Calculated properties

Task: estimate the PBEsol result for CSi2 (space group P3m1).
Answer: average volume per atom 12.7 Å³/atom